With r2SCAN, we obtain for tetragonal LiBaMgGaSiN$_4$ (I$\bar{4}$) a net magnetic moment of 0.00 μB per formula unit.

With r2SCAN, we obtain for cubic CdTi$_2$S$_4$ (Fd$\bar{3}$m) a magnetic moment per formula unit of 2.00 μB.

Calculations on D022 VPd3 (I4/mmm) with PBEsol (remark: not the ground state) yield a total magnetic moment of 0.37 μB per formula unit.

With optB86b-vdW, we obtain for monoclinic NaNbMoO$_6$ (Cm) a magnetic moment per formula unit of 0.00 μB.

Calculations on rhombohedral MnZnTe$_2$ (R$\bar{3}$m) with r2SCAN (remark: another spin order may be lower) yield a magnetic moment of 4.41 μB per formula unit.

With PBEsol, we obtain for cubic Co$_2$HgCd (Fm$\bar{3}$m) (remark: not the ground state) a magnetic moment of 0.00 μB per formula unit.

With r2SCAN, we obtain for tetragonal FeCo$_8$ (I4/mmm) a magnetic moment of 17.49 μB per formula unit.

With r2SCAN+rVV10, we obtain for tetragonal Ca$_8$Bi$_4$H$_2$O (I4/mmm) a total spin moment of 0.00 μB/formula unit.

Calculations on rhombohedral CoSnF$_6$ (R$\bar{3}$) with PBEsol (remark: other calculations of this phase find no net moment) yield a total spin moment per formula unit of 3.00 μB.

With r2SCAN, we obtain for trigonal SbSeI (antimony selenoiodide) (P3m1) a total magnetic moment per formula unit of 0.00 μB.

With r2SCAN+rVV10, we obtain for NiAs-type RhBi a net magnetic moment of 0.00 μB per formula unit.

Calculations on monoclinic Ca$_4$PbO$_5$ (P2$_1$/m) with r2SCAN+rVV10 yield a total magnetic moment of 0.00 μB per formula unit.

Calculations on trigonal VMoS$_3$Se (P3m1) with r2SCAN+rVV10 yield a magnetic moment of 0.94 μB/formula unit.

Calculations on orthorhombic Fe$_2$Pd$_3$ (Cmcm) with r2SCAN yield a net magnetic moment of 7.5 μB per formula unit.

With MS2, we obtain for cubic V$_4$SiSe$_8$ (F$\bar{4}$3m) (remark: other calculations of this phase find no net moment) a net magnetic moment of 7.76 μB/formula unit.

With PBE0, we obtain for monoclinic Na$_2$Be(CO$_3$)$_2$ (C2) a total spin moment of 0.00 μB per formula unit.

With r2SCANh, we obtain for monoclinic ZrNbO$_3$N (P2$_1$) a magnetic moment of 0.00 μB per formula unit.

Calculations on tetragonal ZrNTe (P4/nmm) with r2SCAN yield a magnetic moment of 0.00 μB per formula unit.

With PBEsol, we obtain for cubic Fe$_3$Sn (Fm$\bar{3}$m) a magnetic moment per formula unit of 6.13 μB.

Calculations on LiFeZrSnO6 (R3) with OFR2 (remark: not the ground state; doubtful: the cell isn't fully relaxed) yield a magnetic moment per formula unit of 5.0 μB.

Calculations on hexagonal ScHSe (P$\bar{6}$m2) with r2SCAN+rVV10 yield a net magnetic moment of 0.00 μB per formula unit.

Calculations on monoclinic BaMn$_2$TiSi$_2$O$_{10}$ (P2$_1$/m) with r2SCAN+U yield a M$_{tot}$ of 8.0 μB per formula unit.

Calculations on trigonal TlNiInBr$_6$ (P312) with r2SCAN+U+rVV10 yield a net magnetic moment of 0.00 μB per formula unit.

With r2SCAN+rVV10, we obtain for orthorhombic SnP$_2$O$_6$ (tin(II) metaphosphate) (Pbca) a total magnetic moment of 0.00 μB per formula unit.

With r2SCAN+rVV10, we obtain for rhombohedral Rb$_3$Pu$_3$SnTe$_8$ (R$\bar{3}$m) a magnetic moment of 14.38 μB/formula unit.

Calculations on tetragonal AgCuPO$_4$ (I$\bar{4}$) with r2SCAN yield a net magnetic moment of 0.00 μB/formula unit.

With r2SCAN, we obtain for monoclinic Cu(IO$_3$)$_2$ (copper(II) iodate) (P2$_1$) a net moment per formula unit of 0.00 μB.

With MS0, we obtain for rhombohedral Pd$_2$Co$_3$Ni$_2$ (R3m) (remark: another spin order may be lower) a magnetic moment of 7.68 μB per formula unit.

Calculations on cubic HfNbMnCo (F$\bar{4}$3m) with TASK yield a magnetic moment of 2.42 μB per formula unit.

With r2SCAN, we obtain for tetragonal CaPt$_2$AlSi (P4/nmm) a magnetic moment of 0.00 μB/formula unit.

With r2SCAN, we obtain for tetragonal SrNi$_2$As$_2$ (I4/mmm) a net magnetic moment of 0.00 μB per formula unit.

Calculations on orthorhombic Cs$_5$Co$_2$O$_7$ (Fmmm) with r2SCAN+U yield a magnetic moment of 1.00 μB/formula unit.